Calculated properties

Compound  Symmetry  System  Method  Re(ñ) of the film at 248 nm  Film k at 248 nm
Ta2VO6  P42/mnm, No. 136  gap: own, wavelength: 248, period: 100, width: 30, height: 150  r2SCAN, with independent particles  2.99  0.77